formula	symmetry	theory	cell volume V (12 atoms) [Å³]
MgNi3Ge2	P63/mmc	r²SCAN	157.0